Simulation summary

Formula  Space group  Case  Theory  Calculated VBM–CBM gap [eV]
Y5Rh6In  Immm, No. 71  -  r2SCAN meta-GGA  0.00
InGaAsP  P-4m2, No. 115  -0.75% uniaxial strain along [001]  HSE06 hybrid DFT  1.20
Nb2MoSe8  C2/m  -  r2SCAN meta-GGA  0.00
Sr2AgSn3  Pmm2, No. 25  -  r2SCAN meta-GGA  0.00
T′-lanthanum cuprate  I4/mmm, No. 139  -1% biaxial strain in the (001) plane  revTPSS  0.00
HgZn5S6  P3m1, No. 156  -  TASK  2.18
Cs6OSe2  P-3m1, No. 164  -  MVS  2.64
Sr2SiSe2S2  P21/m  -  HSE06 hybrid DFT  3.47
Ni2Pt6Sn  C2/m, No. 12  -  HSE06 hybrid DFT  0.00
C6H6NO6PZn  P21/m, No. 11  -  HSE06 hybrid DFT  4.05
SrAs2O6  C2/c, No. 15  -  r2SCAN meta-GGA  3.69
SrCo(CO3)2  P-1, No. 2  -  HSE06 hybrid DFT  4.77